| compound | symmetry | experimental value | method | result |
|---|---|---|---|---|
| triclinic Ge2S5 | No. 2 | - | r²SCAN+rVV10 | mean phonon frequency (Ge) 206 cm-1; mean phonon frequency (S) 252 cm-1 |
| monoclinic Bi5Fe2O12 | No. 12 | - | r²SCAN+U | mean phonon frequency 270 cm-1; Debye temperature of the mean phonon frequency 518 K; widest phonon gap 0 cm-1; zero point energy 50.2 meV/atom; isochoric specific heat at 298 K 0.298 J/(g K) |
| monoclinic Ba3Co2RuO9 | No. 8 | - | r²SCAN+U | mean phonon frequency (Ba) 99 cm-1; mean phonon frequency (Co) 327 cm-1; mean phonon frequency (Ru) 264 cm-1; mean phonon frequency (O) 405 cm-1 |
| hexagonal BiPt3O8 | No. 186 | - | DFT (r2SCAN) | mean phonon frequency (Bi) 115 cm-1; mean phonon frequency (Pt) 200 cm-1; mean phonon frequency (O) 478 cm-1 |
| orthorhombic Ba6P3O | No. 36 | - | r²SCAN+rVV10 | mean phonon frequency (Ba) 78 cm-1; mean phonon frequency (P) 172 cm-1; mean phonon frequency (O) 265 cm-1 |
| monoclinic Ga2AlAsTe3 | No. 8 | - | r²SCAN+rVV10 | mean phonon frequency (Ga) 164 cm-1; mean phonon frequency (Al) 283 cm-1; mean phonon frequency (As) 173 cm-1; mean phonon frequency (Te) 105 cm-1 |
| tetragonal Sr3CaMn2O5S2 | No. 119 | - | DFT (r2SCAN) | mean phonon frequency (Sr) 133 cm-1; mean phonon frequency (Ca) 196 cm-1; mean phonon frequency (Mn) 283 cm-1; mean phonon frequency (O) 382 cm-1; mean phonon frequency (S) 198 cm-1 |
| trigonal NiPdV2O8 | No. 164 | - | r²SCAN+U | mean phonon frequency (Ni) 213 cm-1; mean phonon frequency (Pd) 266 cm-1; mean phonon frequency (V) 396 cm-1; mean phonon frequency (O) 446 cm-1 |
| B2 CoGa | Pm-3m | - | DFT (r2SCAN) | mean phonon frequency (Co) 197 cm-1; mean phonon frequency (Ga) 191 cm-1 |
| tetragonal Cu2InBSe4 | No. 82 | - | DFT (r2SCAN) | mean phonon frequency (Cu) 114 cm-1; mean phonon frequency (In) 126 cm-1; mean phonon frequency (B) 505 cm-1; mean phonon frequency (Se) 170 cm-1 |
| orthorhombic NbCoP | No. 62 | - | DFT (r2SCAN) | mean phonon frequency (Nb) 190 cm-1; mean phonon frequency (Co) 220 cm-1; mean phonon frequency (P) 351 cm-1 |
| hexagonal AlTi4N3 | No. 194 | Debye temperature = 506 °C (calorimetric, adiabatic calorimetry) | DFT (r2SCAN) | mean phonon frequency 385 cm-1; Debye temperature of the mean phonon frequency 739 K; widest phonon gap 87 cm-1; zero point energy 71.7 meV/atom; isochoric specific heat at 298 K 0.570 J/(g K) |
| zinc-blende GeSi | F-43m | - | DFT (r2SCAN) | mean phonon frequency (Ge) 191 cm-1; mean phonon frequency (Si) 338 cm-1 |
| TaNbO5 | Cc | - | DFT (r2SCAN) | mean phonon frequency (Ta) 172 cm-1; mean phonon frequency (Nb) 264 cm-1; mean phonon frequency (O) 437 cm-1 |
| ZrMnSi | Pnma | - | DFT (r2SCAN) | mean phonon frequency (Zr) 176 cm-1; mean phonon frequency (Mn) 207 cm-1; mean phonon frequency (Si) 320 cm-1 |
| tetragonal Pd8In2Se | No. 123 | - | DFT (r2SCAN) | mean phonon frequency (Pd) 128 cm-1; mean phonon frequency (In) 125 cm-1; mean phonon frequency (Se) 160 cm-1 |
| ScIn3S6 | R3 | - | DFT (r2SCAN) | mean phonon frequency (Sc) 200 cm-1; mean phonon frequency (In) 113 cm-1; mean phonon frequency (S) 234 cm-1 |
| rhombohedral Sr2AgRuO6 | No. 146 | - | DFT (r2SCAN) | mean phonon frequency 271 cm-1; Debye temperature of the mean phonon frequency 519 K; widest phonon gap 34 cm-1; zero point energy 50.4 meV/atom; isochoric specific heat at 298 K 0.438 J/(g K) |
| perovskite LuGaO3 | No. 62 | - | DFT (r2SCAN) | mean phonon frequency (Lu) 132 cm-1; mean phonon frequency (Ga) 243 cm-1; mean phonon frequency (O) 445 cm-1 |
| monoclinic Ba3LaS4 | No. 13 | - | r²SCAN+rVV10 | mean phonon frequency (Ba) 92 cm-1; mean phonon frequency (La) 100 cm-1; mean phonon frequency (S) 194 cm-1 |
| MgZnSe2 | Pmc21 | - | r²SCAN+rVV10 | mean phonon frequency (Mg) 255 cm-1; mean phonon frequency (Zn) 143 cm-1; mean phonon frequency (Se) 147 cm-1 |
| tetragonal AgZn2InS4 | No. 121 | - | DFT (r2SCAN) | mean phonon frequency (Ag) 74 cm-1; mean phonon frequency (Zn) 141 cm-1; mean phonon frequency (In) 127 cm-1; mean phonon frequency (S) 262 cm-1 |
| double perovskite LiLa2MoO6 | - | - | r²SCAN+U | mean phonon frequency (Li) 320 cm-1; mean phonon frequency (La) 124 cm-1; mean phonon frequency (Mo) 254 cm-1; mean phonon frequency (O) 384 cm-1 |
| triclinic Gd3NbO7 | No. 2 | - | DFT (r2SCAN) | mean phonon frequency (Gd) 134 cm-1; mean phonon frequency (Nb) 240 cm-1; mean phonon frequency (O) 403 cm-1 |